At the r²SCAN+rVV10 level, ScPSe2S2 [P-1] shows a Se rms displacement from equilibrium along a, ⟨u_a²⟩^(1/2), at 298 K of 0.117 Å, a r.m.s. amplitude of vibration of selenium parallel to the b axis at 298 K of 0.105 Å, a root-mean-square displacement of selenium along the c axis at 298 K of 0.149 Å, a S rms displacement from equilibrium along a, ⟨u_a²⟩^(1/2), at 298 K of 0.114 Å, a r.m.s. amplitude of vibration of sulfur parallel to the b axis at 298 K of 0.142 Å and a root-mean-square displacement of sulfur along the c axis at 298 K of 0.135 Å.

According to r²SCAN+rVV10, monoclinic Sn(SO4)2·2H2O [P2_1/c, no. 14] has a Sn rms displacement from equilibrium along a, ⟨u_a²⟩^(1/2), at 298 K of 0.089 Å, a r.m.s. amplitude of vibration of tin parallel to the b axis at 298 K of 0.108 Å, a root-mean-square displacement of tin along the c axis at 298 K of 0.087 Å, a H rms displacement from equilibrium along a, ⟨u_a²⟩^(1/2), at 298 K of 0.154 Å, a r.m.s. amplitude of vibration of hydrogen parallel to the b axis at 298 K of 0.173 Å and a root-mean-square displacement of hydrogen along the c axis at 298 K of 0.186 Å.

According to DFT-r2SCAN, trigonal SrGaGeH [P3m1, no. 156] has a root-mean-square displacement of strontium along the c axis at 298 K of 0.107 Å, a Sr RMS displacement ⊥ c at 298 K of 0.097 Å, a root-mean-square displacement of gallium along the c axis at 298 K of 0.098 Å, a Ga RMS displacement ⊥ c at 298 K of 0.089 Å, a root-mean-square displacement of germanium along the c axis at 298 K of 0.106 Å and a Ge RMS displacement ⊥ c at 298 K of 0.086 Å.

According to DFT-r2SCAN, trigonal Ba6PtRu2O12Cl2 [P-3m1, no. 164] has a root-mean-square displacement of barium along the c axis at 298 K of 0.108 Å, a Ba RMS displacement ⊥ c at 298 K of 0.097 Å, a root-mean-square displacement of platinum along the c axis at 298 K of 0.083 Å, a Pt RMS displacement ⊥ c at 298 K of 0.067 Å, a root-mean-square displacement of ruthenium along the c axis at 298 K of 0.091 Å and a Ru RMS displacement ⊥ c at 298 K of 0.074 Å.

At the r²SCAN+rVV10 level, MgCdSn2P4 [I-4] shows a root-mean-square displacement of phosphorus along the c axis at 298 K of 0.101 Å and a P RMS displacement ⊥ c at 298 K of 0.099 Å.

According to r²SCAN+U, rhombohedral Sc2TiVO6 [R3, no. 146] has a root-mean-square displacement of scandium along the c axis at 298 K of 0.066 Å, a Sc RMS displacement ⊥ c at 298 K of 0.065 Å, a root-mean-square displacement of titanium along the c axis at 298 K of 0.061 Å, a Ti RMS displacement ⊥ c at 298 K of 0.061 Å, a root-mean-square displacement of vanadium along the c axis at 298 K of 0.061 Å and a V RMS displacement ⊥ c at 298 K of 0.059 Å.

According to DFT-r2SCAN, tetragonal BaLa2PtO5 [P4/mbm, no. 127] has a root-mean-square displacement of oxygen along the c axis at 298 K of 0.095 Å and an O RMS displacement ⊥ c at 298 K of 0.102 Å.

According to DFT-r2SCAN, monoclinic InGa2N3 [Cc, no. 9] has an In rms displacement from equilibrium along a, ⟨u_a²⟩^(1/2), at 298 K of 0.066 Å, a r.m.s. amplitude of vibration of indium parallel to the b axis at 298 K of 0.066 Å, a root-mean-square displacement of indium along the c axis at 298 K of 0.068 Å, a Ga rms displacement from equilibrium along a, ⟨u_a²⟩^(1/2), at 298 K of 0.062 Å, a r.m.s. amplitude of vibration of gallium parallel to the b axis at 298 K of 0.061 Å and a root-mean-square displacement of gallium along the c axis at 298 K of 0.063 Å.

According to DFT-r2SCAN, orthorhombic BaLaAlO4 [P2_12_12_1, no. 19] has a Ba rms displacement from equilibrium along a, ⟨u_a²⟩^(1/2), at 298 K of 0.087 Å, a r.m.s. amplitude of vibration of barium parallel to the b axis at 298 K of 0.082 Å, a root-mean-square displacement of barium along the c axis at 298 K of 0.085 Å, a La rms displacement from equilibrium along a, ⟨u_a²⟩^(1/2), at 298 K of 0.072 Å, a r.m.s. amplitude of vibration of lanthanum parallel to the b axis at 298 K of 0.070 Å and a root-mean-square displacement of lanthanum along the c axis at 298 K of 0.070 Å.